{"compound": "Mg2Zn3SeS4", "space_group": "I-4m2", "system": "(1110) surface, ending in Mg2Zn3SeS4 over Mg2Zn3SeS4", "method": "r2SCAN", "vertical relaxation of surface sulfur (negative towards the centre of the slab) [Å]": 0.07, "vertical relaxation of surface magnesium (negative towards the centre of the slab) [Å]": -0.27, "vertical relaxation of surface zinc (negative towards the centre of the slab) [Å]": -0.49, "vertical relaxation of surface selenium (negative towards the centre of the slab) [Å]": 0.30}
{"compound": "Hg₂TeS", "space_group": "P-4m2", "system": "(110) face, terminated by a half-occupied layer of Hg, with TeS beneath", "method": "r2SCAN+rVV10", "vertical relaxation of surface mercury (negative towards the centre of the slab) [Å]": -1.36}
{"compound": "CsNS₂O₄F₂", "space_group": "P2₁/c", "system": "(010) face, O-terminated, with O and SO₂ beneath", "method": "r2SCAN", "vertical relaxation of surface oxygen (negative towards the centre of the slab) [Å]": -0.20}
{"compound": "Al₂SrSiO₃N₂", "space_group": "P2₁2₁2₁", "system": "(011) face, O-terminated, with SrO beneath", "method": "r2SCAN", "vertical relaxation of surface oxygen (negative towards the centre of the slab) [Å]": -0.06}